Computed values

Q: What does r²SCAN+rVV10 give for RbAgCeBr6 (space group P-31c, no. 163)?
A: The principal component of the electric field gradient at the rubidium site is -1.61 ×10²¹ V/m², the asymmetry parameter of the electric field gradient at Rb is 0.00, the absolute value of the nuclear quadrupole coupling constant of rubidium is 5.18 MHz, the highest NQR transition frequency for Rb is 2.59 MHz, the principal component of the electric field gradient at the silver site is 0.47 ×10²¹ V/m² and the asymmetry parameter of the electric field gradient at Ag is 0.00.

Q: What does r²SCAN+rVV10 give for Cs2CdBr2F2 (space group I4/mmm, no. 139)?
A: The principal component of the electric field gradient at the bromine site is 22.3 ×10²¹ V/m², the asymmetry parameter of the electric field gradient at Br is 0.00, the absolute value of the nuclear quadrupole coupling constant of bromine is 167 MHz, the highest NQR transition frequency for Br is 83.3 MHz, the principal component of the electric field gradient at the fluorine site is 8.03 ×10²¹ V/m² and the asymmetry parameter of the electric field gradient at F is 0.15.

Task: estimate the DFT-r2SCAN result for Zr2NbZn (space group P4/mmm, no. 123).
Answer: principal component of the electric field gradient at the zirconium site 5.85 ×10²¹ V/m², asymmetry parameter of the electric field gradient at Zr 0.00, absolute value of the nuclear quadrupole coupling constant of zirconium 24.9 MHz, highest NQR transition frequency for Zr 7.47 MHz, principal component of the electric field gradient at the niobium site 6.80 ×10²¹ V/m² and asymmetry parameter of the electric field gradient at Nb 0.00

Q: What does r²SCAN+U give for FeSb3(PO4)4 (space group Pm, no. 6)?
A: The principal component of the electric field gradient at the iron site is -10.3 ×10²¹ V/m² and the asymmetry parameter of the electric field gradient at Fe is 0.74.

Q: What does DFT-r2SCAN give for CaSi(PO4)2 (space group C2/m)?
A: The principal component of the electric field gradient at the phosphorus site is -3.17 ×10²¹ V/m² and the asymmetry parameter of the electric field gradient at P is 0.06.

Q: What does DFT-r2SCAN give for AgZnScF6 (space group P-31c)?
A: The principal component of the electric field gradient at the silver site is 0.40 ×10²¹ V/m², the asymmetry parameter of the electric field gradient at Ag is 0.00, the principal component of the electric field gradient at the zinc site is 1.44 ×10²¹ V/m², the asymmetry parameter of the electric field gradient at Zn is 0.00, the absolute value of the nuclear quadrupole coupling constant of zinc is 4.24 MHz and the highest NQR transition frequency for Zn is 1.27 MHz.

Task: estimate the r²SCAN+U result for RbVBP2O8(OH) (space group P21/c).
Answer: principal component of the electric field gradient at the rubidium site -2.92 ×10²¹ V/m², asymmetry parameter of the electric field gradient at Rb 0.66, absolute value of the nuclear quadrupole coupling constant of rubidium 9.43 MHz, highest NQR transition frequency for Rb 5.04 MHz, principal component of the electric field gradient at the vanadium site -7.83 ×10²¹ V/m² and asymmetry parameter of the electric field gradient at V 0.23

Task: estimate the r²SCAN+rVV10 result for W2MoTe4Se2 (space group P-6m2).
Answer: principal component of the electric field gradient at the tungsten site -16.3 ×10²¹ V/m², asymmetry parameter of the electric field gradient at W 0.00, principal component of the electric field gradient at the molybdenum site -9.01 ×10²¹ V/m², asymmetry parameter of the electric field gradient at Mo 0.00, absolute value of the nuclear quadrupole coupling constant of molybdenum 4.79 MHz and highest NQR transition frequency for Mo 1.44 MHz

Task: estimate the DFT-r2SCAN result for lead tetrafluoroberyllate (space group I41/amd, no. 141).
Answer: principal component of the electric field gradient at the fluorine site 6.69 ×10²¹ V/m² and asymmetry parameter of the electric field gradient at F 0.50

Task: estimate the r²SCAN+rVV10 result for Ba2MgPt3Sb4 (space group P-4m2, no. 115).
Answer: principal component of the electric field gradient at the barium site 3.49 ×10²¹ V/m², asymmetry parameter of the electric field gradient at Ba 0.77, absolute value of the nuclear quadrupole coupling constant of barium 19.9 MHz, highest NQR transition frequency for Ba 10.9 MHz, principal component of the electric field gradient at the magnesium site -0.49 ×10²¹ V/m² and asymmetry parameter of the electric field gradient at Mg 0.00

Q: What does DFT-r2SCAN give for TiV2Pd (space group Ama2)?
A: The principal component of the electric field gradient at the titanium site is 3.80 ×10²¹ V/m², the asymmetry parameter of the electric field gradient at Ti is 0.15, the absolute value of the nuclear quadrupole coupling constant of titanium is 22.7 MHz, the highest NQR transition frequency for Ti is 4.86 MHz, the principal component of the electric field gradient at the palladium site is -1.03 ×10²¹ V/m² and the asymmetry parameter of the electric field gradient at Pd is 0.56.

Task: estimate the DFT-r2SCAN result for CmAg5 (space group F-43m, no. 216).
Answer: principal component of the electric field gradient tensor at curium 0.00 ×10²¹ V/m²

Task: estimate the DFT-r2SCAN result for Cu3NbSe2S2 (space group Cmm2, no. 35).
Answer: principal component of the electric field gradient at the sulfur site -4.24 ×10²¹ V/m², asymmetry parameter of the electric field gradient at S 0.08, absolute value of the nuclear quadrupole coupling constant of sulfur 7.12 MHz and highest NQR transition frequency for S 3.57 MHz

Task: estimate the r²SCAN+rVV10 result for LiLa2Te4 (space group P21/m, no. 11).
Answer: principal component of the electric field gradient at the lithium site 0.06 ×10²¹ V/m², asymmetry parameter of the electric field gradient at Li 0.44, absolute value of the nuclear quadrupole coupling constant of lithium 0.059 MHz and highest NQR transition frequency for Li 0.030 MHz

Task: estimate the DFT-r2SCAN result for AcGa(PO4)2 (space group P-3, no. 147).
Answer: principal component of the electric field gradient at the phosphorus site -0.191 ×10²¹ V/m² and asymmetry parameter of the electric field gradient at P 0.00

Task: estimate the DFT-r2SCAN result for Y4PdPSe2 (space group P2/m, no. 10).
Answer: principal component of the electric field gradient at the phosphorus site 0.50 ×10²¹ V/m² and asymmetry parameter of the electric field gradient at P 0.39